Simulation summary

When chalcopyrite CuBSe2 is calculated with r2SCAN meta-GGA, the direction-averaged CLTE at 300 K is 8.926 ×10⁻⁶ K⁻¹, the Grüneisen γ(300 K) is 1.256, the Cp (300 K) is 85.92 J/(mol K) and the entropy at 298.15 K is 108.40 J/(mol K).

We ran r2SCAN meta-GGA on Sr3BN3 [P4/mmm] and found that its constant-volume heat capacity at 50 K is 33.6 J/(mol K), its constant-volume heat capacity at 100 K is 79.8 J/(mol K), its constant-volume heat capacity at 200 K is 121.8 J/(mol K), its constant-volume heat capacity at 298 K is 139.3 J/(mol K), its constant-volume heat capacity at 600 K is 159.6 J/(mol K) and its constant-volume heat capacity at 1000 K is 168.0 J/(mol K).

When SrNi10P6 [Cmce] is calculated with r2SCAN meta-GGA, the hull distance is 4 meV/atom, the atomisation energy per atom is 4.71 eV per atom, the N(E_F) is 0.51 per eV per atom, the bare Sommerfeld coefficient is 20.4 mJ/(mol K²) and the crystallographic density D_x is 6.47 g cm⁻³.

We ran PBEsol+DMFT on a (010) slab of TiW3 [#71] (d_slab = 6.6 Å) and found that its coefficient of the T-linear term in the electronic heat capacity is 10.804 mJ/(mol K²).

We ran r²SCAN+rVV10 on Mg10AuBi4 [#87] and found that its hull distance is 39 meV/atom, its atomisation energy per atom is 2.42 eV per atom, its N(E_F) is 0.30 per eV per atom, its bare Sommerfeld coefficient is 10.5 mJ/(mol K²), its crystallographic density D_x is 5.29 g cm⁻³ and its E_form (SOC) is -0.261 eV per atom.

When tin-antimony-tellurium glass (13 at.% Sn, 8 at.% Sb and 79 at.% Te) is calculated with r²SCAN+rVV10 (remark: a learned potential made the glass), the phonon entropy at 300 K is 6.22 k_B per atom and the zero-point energy per atom is 15.9 meV/atom.

We ran r2SCAN meta-GGA on Zr2IrSi [Amm2] and found that its hull distance is 59 meV/atom, its atomisation energy per atom is 6.74 eV per atom, its N(E_F) is 0.69 per eV per atom, its bare Sommerfeld coefficient is 6.52 mJ/(mol K²), its crystallographic density D_x is 9.02 g cm⁻³ and its E_form (SOC) is -0.954 eV per atom.

We ran r2SCAN meta-GGA on K4AtO6 [#167] and found that its hull distance is 85 meV/atom, its N(E_F) is 0.55 per eV per atom, its bare Sommerfeld coefficient is 14.3 mJ/(mol K²), its crystallographic density D_x is 3.76 g cm⁻³ and its E_form (SOC) is -1.019 eV per atom.

We ran PBEsol+DMFT on NbWGa [#107] and found that its coefficient of the T-linear term in the electronic heat capacity is 2.892 mJ/(mol K²).

When WCo2Ni2Al5 [R3m] is calculated with PBEsol+DMFT, the coefficient of the T-linear term in the electronic heat capacity is 20.18 mJ/(mol K²).

We ran r2SCAN meta-GGA on 24R-silicon carbide (SiC) and found that its phonon contribution to the entropy (T = 50 K) is 0.2 J/(mol K), its phonon contribution to the entropy (T = 100 K) is 1.4 J/(mol K), its phonon contribution to the entropy (T = 200 K) is 7.8 J/(mol K), its phonon contribution to the entropy (T = 298 K) is 16.2 J/(mol K), its phonon contribution to the entropy (T = 600 K) is 40.6 J/(mol K) and its phonon contribution to the entropy (T = 1000 K) is 63.2 J/(mol K). When SiC (α, P63mc) is measured, the standard entropy is 16.602 J/(mol K) (298 K).

We ran r2SCAN meta-GGA on NiPt4Al [#65] and found that its hull distance is 0.0 meV/atom, its atomisation energy per atom is 5.70 eV per atom, its N(E_F) is 0.51 per eV per atom, its bare Sommerfeld coefficient is 7.14 mJ/(mol K²), its crystallographic density D_x is 16.94 g cm⁻³ and its E_form (SOC) is -0.512 eV per atom.

When PtCo3Ni [#8] is calculated with PBEsol+DMFT, the coefficient of the T-linear term in the electronic heat capacity is 82.55 mJ/(mol K²).

When La4Ge3 [#220] is calculated with r2SCAN meta-GGA, the constant-volume heat capacity at 50 K is 88.2 J/(mol K), the constant-volume heat capacity at 100 K is 142.1 J/(mol K), the constant-volume heat capacity at 200 K is 165.2 J/(mol K), the constant-volume heat capacity at 298 K is 170.1 J/(mol K), the constant-volume heat capacity at 600 K is 173.6 J/(mol K) and the constant-volume heat capacity at 1000 K is 174.3 J/(mol K).

We ran r2SCAN meta-GGA on MnPd3Zn2 [#123] and found that its hull distance is 2 meV/atom, its atomisation energy per atom is 3.66 eV per atom, its N(E_F) is 0.21 per eV per atom, its bare Sommerfeld coefficient is 3.06 mJ/(mol K²) and its crystallographic density D_x is 9.84 g cm⁻³.

When SrPd4In [#216] is calculated with r2SCAN meta-GGA, the hull distance is 88 meV/atom, the atomisation energy per atom is 3.96 eV per atom, the N(E_F) is 0.44 per eV per atom, the bare Sommerfeld coefficient is 6.24 mJ/(mol K²) and the crystallographic density D_x is 9.23 g cm⁻³.

We ran r2SCAN meta-GGA on Cr5As4 [#87] and found that its hull distance is 86 meV/atom, its atomisation energy per atom is 3.49 eV per atom, its N(E_F) is 0.40 per eV per atom, its bare Sommerfeld coefficient is 8.55 mJ/(mol K²) and its crystallographic density D_x is 6.14 g cm⁻³.

When LiCuSnO4 [#12] is calculated with harmonic phonons (r²SCAN, with PBEsol+U's Born charges), the first phonon band gap edge ratio from r2SCAN (upper/lower, 1 when there is no gap) is 1.03, the zero-point vibrational energy (ZPVE) from the r2SCAN meta-GGA is 69.6 meV/atom, the vibrational entropy S_vib at 298 K (r2SCAN) is 120.4 J/(mol K) and the C_V(298 K) from r2SCAN harmonic phonons is 130.9 J/(mol K).

When Zr3V3C [#227] is calculated with r2SCAN meta-GGA, the phonon contribution to the entropy (T = 50 K) is 15.4 J/(mol K), the phonon contribution to the entropy (T = 100 K) is 62.3 J/(mol K), the phonon contribution to the entropy (T = 200 K) is 146.3 J/(mol K), the phonon contribution to the entropy (T = 298 K) is 206.5 J/(mol K), the phonon contribution to the entropy (T = 600 K) is 322.0 J/(mol K) and the phonon contribution to the entropy (T = 1000 K) is 409.5 J/(mol K).

When ordered ScMg0.5Hg0.5 [#225] is calculated with r2SCAN meta-GGA, the hull distance is 58 meV/atom, the atomisation energy per atom is 2.83 eV per atom, the N(E_F) is 0.71 per eV per atom, the bare Sommerfeld coefficient is 3.36 mJ/(mol K²), the crystallographic density D_x is 5.99 g cm⁻³ and the E_form (SOC) is -0.310 eV per atom.

When Y2MgRu3 [#194] is calculated with r2SCAN meta-GGA, the hull distance is 54 meV/atom, the atomisation energy per atom is 5.03 eV per atom, the N(E_F) is 0.79 per eV per atom, the bare Sommerfeld coefficient is 11.10 mJ/(mol K²) and the crystallographic density D_x is 7.49 g cm⁻³.

When Sb3TeSe3 [I-43m] is calculated with r²SCAN+rVV10, harmonic, at constant volume, the C_V(298 K) from r2SCAN harmonic phonons is 170.8 J/(mol K).

We ran PBEsol+DMFT on the (001) surface of Hf2TaNbGe2 [Immm] (7.3 Å film) and found that its coefficient of the T-linear term in the electronic heat capacity is 8.532 mJ/(mol K²).

When Cr4Co2CAs [#164] (in the unit cell of Cr4Zn2CAs) is calculated with PBEsol+DMFT, the coefficient of the T-linear term in the electronic heat capacity is 52.688 mJ/(mol K²).